Simulation summary

Q: What does revTPSS give for NiWO4 [P2/c] (remark: in its own antiferromagnetic order)?
A: The total spin moment is 0.00 μB per formula unit.

Task: estimate the PBE+U result for Eu3Fe2O5 [C2/m, no. 12].
Answer: magnetic moment per formula unit 0.00 μB

Task: estimate the DFT (r2SCAN) result for NbCrFe [Imma].
Answer: magnetic moment 0.00 μB/formula unit

Q: What does r2SCAN+rVV10 give for Hg2BrF [I4mm]?
A: The total spin moment is 0.00 μB per formula unit.

Task: estimate the DFT (r2SCAN) result for CoAlSi [Pnma, no. 62].
Answer: net magnetic moment 0.00 μB/formula unit

Task: estimate the r2SCAN+rVV10 result for In4SbAs3 [P-43m, no. 215].
Answer: magnetic moment 0.00 μB/formula unit

Q: What does DFT (r2SCAN) give for SrRuO3 [Pnma]?
A: The net magnetic moment is 2.0 μB/formula unit.

Q: What does r2SCAN+rVV10 give for Sc3Te2Se2 [C2/m, no. 12]?
A: The magnetic moment is 0.00 μB per formula unit.

Task: estimate the hybrid DFT (HSE06) result for Mg3NiO4 [Pm-3m, no. 221].
Answer: magnetic moment 0.00 μB/formula unit

Task: estimate the rMS-RPBEl result for Cr5Ni [Cmmm, no. 65] (remark: doubtful; another spin order may be lower).
Answer: total spin moment per formula unit 3.63 μB

Task: estimate the DFT (r2SCAN) result for KFeSe2 [C2/c, no. 15].
Answer: total moment μ_tot 0.00 μB per formula unit

Task: estimate the DFT (r2SCAN) result for MnIrGe [P4/nmm].
Answer: total magnetic moment per formula unit 0.00 μB

Q: What does DFT (r2SCAN) give for Mn2CoPtNi2 [P4mm, no. 99] (remark: another spin order may be lower)?
A: The net magnetisation per formula unit is 11.36 μB.

Q: What does DFT (PBEsol) give for Fe6CoPt2Rh [P4mm, no. 99] (remark: another spin order may be lower)?
A: The net moment per formula unit is 18.92 μB.

Q: What does LAK give for Pt4NiCu5 [P4/mmm, no. 123] (remark: another spin order may be lower)?
A: The total moment μ_tot is 1.05 μB per formula unit.

Q: What does DFT (PBEsol) give for Fe2PtPd3Ir2 [Pmmm, no. 47] (remark: another spin order may be lower)?
A: The total spin moment per formula unit is 7.90 μB.